DFT results

Crystal & Symmetry & Case & Theory & Remark & Result \\
\hline
Li$_{3}$Sc$_{3}$Ag$_{3}$Al$_{2}$Ga & Imm2 & - & DFT-r2SCAN & - & ω$_{max}$(Γ) of the simulation cell 397.9 1/cm; energy relative to the composition-weighted average of LiScAgAl and LiScAgGa in their F$\bar{4}$3m forms -0.018 meV per atom \\
Ba$_{3}$InBi & C2/m & - & r2SCAN+rVV10 & - & bismuth 6s occupation number per atom 1.9; normalized first moment of the occupied Bi 6s projected density of states about E$_{F}$ -10.12 eV; bismuth 6p occupation number per atom 4.8; normalized first moment of the occupied Bi 6p projected density of states about E$_{F}$ -1.66 eV \\
IrAu$_{3}$ & I4/mmm & lattice fixed to that of IrPt$_{3}$ & HSE03 & - & DOS within ~0.2 eV of E$_{F}$ 0.674 states/eV per atom; average v$_{F}$ 3.782 10⁵ m/s \\
rutile TiO2 & P42/mnm & interstitial Ti, in the growth that favours it most & r2SCAN with HSE06 band edges & further charges may be stable & formation energy at the VBM for charge state +4 -10.19 eV; formation energy at the VBM for charge state +3 -7.47 eV; formation energy at the VBM for charge state +2 -4.69 eV \\